DFT results

Crystal; Symmetry; Case; Theory; Result
HfVF6; Fm-3m; -; PBEsol+DMFT; "largest lasting magnetic moment of any d shell in the paramagnetic regime 2.958 μ_B; largest instantaneous d-electron local moment 2.985 μ_B"
SrCo₂Sb₂(101); I4/mmm, No. 139; film thickness 8.0 Å; PBEsol+DMFT; "largest lasting magnetic moment of any d shell in the paramagnetic regime 1.225 μ_B; largest instantaneous d-electron local moment 1.672 μ_B; quasiparticle mass enhancement 2.900"
B27 TiSi; -; -; PBEsol+DMFT; "largest lasting magnetic moment of any d shell in the paramagnetic regime 0.089 μ_B; largest instantaneous d-electron local moment 1.638 μ_B; quasiparticle mass enhancement 1.138"
Li2LaRuO6; Fm-3m; -; PBEsol+DMFT; "largest lasting magnetic moment of any d shell in the paramagnetic regime 0.436 μ_B; largest instantaneous d-electron local moment 1.751 μ_B; quasiparticle mass enhancement 1.231"